{"compound": "delafossite ScAgO2", "space_group": "R-3m, no. 166", "method": "GGA-PBEsol", "cell volume (hexagonal axes, 12 atoms) [Å³]": 162.9, "volume per atom [Å³]": 13.58}
{"compound": "P4 Si1 Sn1 Zn2", "space_group": "I-4, no. 82", "method": "MACE-MPA-0 (machine-learned potential)", "unit-cell volume [Å³]": 344.0, "number of atoms in the cell": 16}
{"compound": "O6 Pb1 Sr1 Zr2", "space_group": "P4/mmm, no. 123", "method": "optB88-vdW", "unit cell volume (Z = 1) [Å³]": 145.6}
{"compound": "beta-lanthanum", "method": "r²SCAN", "unit cell volume [Å³]": 149.0, "number of atoms in the cell": 4, "volume per atom [Å³]": 37.24}
{"compound": "Ba2 P1", "space_group": "Fm-3m, no. 225", "method": "PET-OMAD-S (machine-learned potential)", "conventional cell volume [Å³]": 435.2, "number of formula units Z": 4}
{"compound": "C2 Nb4 Sb1 Si1", "space_group": "P-6m2, no. 187", "method": "r²SCAN", "cell volume (8 atoms) [Å³]": 119.4}
{"compound": "Mo1 Nb2 P4 Ta1", "space_group": "P3m1, no. 156", "method": "optB86b-vdW", "volume of the unit cell [Å³]": 123.8, "number of atoms in the cell": 8}
{"compound": "Ga2 In1 N8 Sc5", "space_group": "P1, no. 1", "method": "PET-MAD-S 1.6+D3(BJ) (machine-learned potential)", "unit cell volume [Å³]": 207.3, "number of formula units Z": 1, "volume per atom [Å³]": 12.96}
{"compound": "Ac2Sc4O8IBr", "space_group": "I4/mmm", "method": "r²SCAN", "volume of the unit cell [Å³]": 561.9, "number of atoms in the cell": 32, "volume per atom [Å³]": 17.56}
{"compound": "Ge1 Si3", "space_group": "P-4m2, no. 115", "method": "r2SCAN+rVV10", "volume of the conventional unit cell [Å³]": 82.40, "number of formula units Z": 1}
{"compound": "Cu3 Ga2 Pd3", "space_group": "Pmmm, no. 47", "method": "HSE", "unit-cell volume [Å³]": 109.0, "number of atoms in the cell": 8, "volume per atom [Å³]": 13.63}
{"compound": "kesterite Ag2ZnSiS4", "method": "r²SCAN", "unit-cell volume (Z = 2) [Å³]": 332.4, "volume per atom [Å³]": 20.77}
{"compound": "Ge1 Ir1 Ta1", "space_group": "I4mm, no. 107", "method": "GGA-PBE", "unit-cell volume [Å³]": 93.66, "number of atoms in the cell": 6, "volume per atom [Å³]": 15.61}
{"compound": "Ag2 S3 Zr1", "space_group": "Cc, no. 9", "method": "r²SCAN", "unit-cell volume (Z = 4) [Å³]": 482.9}
{"compound": "Ga1 O3 Ru1", "space_group": "P21/c, no. 14", "method": "r²SCAN", "volume of the conventional unit cell (Z = 16) [Å³]": 797.6, "volume per atom [Å³]": 9.970}
{"compound": "WMoS3Se", "space_group": "P3m1", "method": "GFN1-xTB (tight binding)", "remark": "doubtful: it relaxed to a cell whose proportions differ from the given one's by over 8%", "cell volume (12 atoms) [Å³]": 212.9}